* As₃Cd₂PPbSn (P1): r2SCAN-L unit cell volume 230.0 Å³, number of atoms in the cell 8
* La₄Sn₃ (I4̄3d): r2SCAN meta-GGA unit cell volume 955.6 Å³, number of atoms in the cell 28, volume per atom 34.13 Å³
* Ge3Br2I4 (P-3m1): rev-vdW-DF2 unit cell volume (9 atoms) 303.7 Å³
* SrAg2Al3 (P6/mmm): HSE06 hybrid DFT unit cell volume (Z = 1) 122.5 Å³, volume per atom 20.41 Å³
* Hf₁₃N₁₆Ta₃ (Pm3̄m): r2SCAN meta-GGA unit cell volume (Z = 2) 729.6 Å³
* Zr3Hf3Ge2Si (P-62m): r2SCAN meta-GGA unit cell volume (Z = 1) 176.9 Å³
* EuFeO₅Sr₂ (Fmmm): r2SCAN+U unit cell volume 1023 Å³, number of atoms in the cell 72
* CaAuP (Amm2): TM unit cell volume 123.2 Å³, number of formula units Z 2
* Co3NiGeSi3 (R3): GFN1-xTB (tight binding) unit cell volume (hexagonal axes, Z = 3) 281.6 Å³
* BiSbTe₃ (P3m1): rev-vdW-DF2 unit cell volume 504.5 Å³, number of formula units Z 3
* lithium orthoniobate (C2/m): r2SCAN meta-GGA unit cell volume (16 atoms) 148.6 Å³, volume per atom 9.289 Å³
* B₂CoMn (I4̄m2): GGA-PBEsol unit cell volume 124.8 Å³, number of atoms in the cell 16
* C₅Si₄Ti (R3m): PET-MAD-S 1.6+D3(BJ) (machine-learned potential) unit cell volume (hexagonal axes, 30 atoms) 322.8 Å³, volume per atom 10.76 Å³
* Ba₂O₆SnTi (Fm3̄m): GGA-PBEsol unit cell volume (Z = 4) 532.1 Å³
* ternary skutterudite Ge₃Ir₂Se₃ (R3̄): r2SCAN+rVV10 unit cell volume (hexagonal axes) 1896 Å³, number of atoms in the cell 96
* MgPb₂Se₄Sn (P2/m): CHGNet 0.3.0 (machine-learned potential) unit cell volume (Z = 1) 216.6 Å³
* scheelite-type scandium vanadate (I4₁/a): r2SCAN meta-GGA unit cell volume 249.8 Å³, number of atoms in the cell 24, volume per atom 10.41 Å³
* IrNb₂O₈Ru (Imm2): PET-OMat-S (machine-learned potential) unit cell volume (Z = 2) 277.9 Å³
* BaSnTe₄Tl₂ (Pnma): r2SCAN+rVV10 unit cell volume 1214 Å³, number of formula units Z 4
* CdGeBi2 (I-42d): OFR2 unit cell volume 541.7 Å³, number of formula units Z 4
* rock-salt scandium mononitride: rVV10 unit cell volume (Z = 4) 92.96 Å³
* O₁₀Ta₃V (Pmm2): GGA-PBE unit cell volume 173.6 Å³, number of formula units Z 1, volume per atom 12.40 Å³
* AlCu₂Rh (F4̄3m): BEEF-vdW unit cell volume (16 atoms) 211.2 Å³
* Al₃BSb₄ (Pmm2): r2SCAN meta-GGA unit cell volume 214.4 Å³, number of atoms in the cell 8
* Bi₂K₄Zn (C222₁): r2SCAN meta-GGA unit cell volume 1148 Å³, number of formula units Z 4
* Co₃Ir₂Y (P6/mmm): GGA-PBEsol unit cell volume 88.32 Å³, number of formula units Z 1, volume per atom 14.72 Å³
* C₂CrSr (P6₃/mmc): GGA-PBEsol unit cell volume 101.3 Å³, number of atoms in the cell 8, volume per atom 12.66 Å³
* B2 BeNi: PET-MAD-S 1.6 (machine-learned potential) unit cell volume (Z = 1) 17.27 Å³
* HfMoPtS₆ (P3m1): vdW-DF3-opt2 unit cell volume 174.1 Å³, number of atoms in the cell 9
* AlAuHf (P6̄m2): r2SCAN meta-GGA unit cell volume (Z = 1) 53.72 Å³, volume per atom 17.91 Å³
* Ti5AlC3H (R3m): r2SCAN meta-GGA unit cell volume (hexagonal axes, 30 atoms) 348.0 Å³, volume per atom 11.60 Å³
* BiTaCl8 (P2): PET-OMat-S+D3(BJ) (machine-learned potential) unit cell volume 292.0 Å³, number of atoms in the cell 10